Computed values

NiTeO4 [P21/c, no. 14] by r²SCAN+U → volume of the unit cell (12 atoms) 132.2 Å³, volume per atom 11.02 Å³
CoNiAlSi2 [P2/c, no. 13] by SevenNet-0 (machine-learned potential) → cell volume V (Z = 4) 254.2 Å³, volume per atom 12.71 Å³
Ce3YN4 [Cmmm] by r2SCAN → unit cell volume (16 atoms) 255.2 Å³, volume per atom 15.95 Å³
Ni5S8 [C2/m, no. 12] by MACE-MPA-0 (machine-learned potential) → unit cell volume (26 atoms) 412.3 Å³
Ge3Si4P2S3 [C222, no. 21] by r²SCAN+rVV10 → unit cell volume 1001 Å³, number of atoms in the cell 48
Ce2HfTaN5 [Cmc21, no. 36] by r2SCAN → unit-cell volume (36 atoms) 497.5 Å³
PbHgSeTe [R3m, no. 160] by PET-OMat-S (machine-learned potential) → unit-cell volume (hexagonal axes) 360.4 Å³, number of atoms in the cell 12
vacancy-ordered double perovskite Cs2ZrCl6 by HSE06 → unit cell volume 1213 Å³, number of atoms in the cell 36, volume per atom 33.69 Å³
TiRuRhIn [F-43m, no. 216] by MS1 → cell volume V 245.4 Å³, number of formula units Z 4, volume per atom 15.34 Å³
HfNiGe [F-43m, no. 216] by PBE → cell volume (Z = 4) 202.3 Å³
CsRbSnSe3 [C2/m] by r²SCAN+rVV10 → unit cell volume (Z = 4) 899.3 Å³, volume per atom 37.47 Å³
CsSnI2Br perovskite [P4/mmm, no. 123] by MACE-MPA-0 (machine-learned potential) → conventional cell volume (Z = 1) 233.4 Å³
Rb18La5TiSb12O36 [Cm, no. 8] by HSE06 → cell volume (144 atoms) 3089 Å³, volume per atom 21.45 Å³
RuCu [R-3m] by MACE-MPA-0 (machine-learned potential) → unit cell volume (hexagonal axes, 6 atoms) 78.96 Å³
PbNbO3 [I4/m] by SevenNet-l3i5 (machine-learned potential) (remark: doubtful: it relaxed to a cell whose proportions differ from the given one's by over 8%) → unit cell volume (40 atoms) 730.6 Å³
ordered Hf0.5Ti0.5O2 [P2/c, no. 13] by PET-OMat-S (machine-learned potential) → unit cell volume 136.0 Å³, number of atoms in the cell 12
CaZn2Al2Ge2 [P-3m1, no. 164] by r2SCAN → cell volume (14 atoms) 286.3 Å³, volume per atom 20.45 Å³
In3GaSe2S2 [Pm, no. 6] by PBE+D3(BJ) → volume of the conventional unit cell 211.9 Å³, number of formula units Z 1
Rb2PdH6 [Fm-3m, no. 225] by r2SCAN → cell volume V (Z = 4) 619.6 Å³
AlV2Re [Fm-3m] by PBEsol → unit cell volume (Z = 4) 217.5 Å³
La2NBr3 [C2/c, no. 15] by r2SCAN → unit cell volume (Z = 4) 666.0 Å³
HfVMoGa4 [I-4m2, no. 119] by r2SCAN → unit cell volume (Z = 2) 217.6 Å³
B3AsSb2 [P3m1, no. 156] by PET-OMAD-S+D3(BJ) (machine-learned potential) → volume of the conventional unit cell (12 atoms) 191.6 Å³
BaSr2CaTe4 [Cmmm, no. 65] by HSE06 → unit cell volume (16 atoms) 602.4 Å³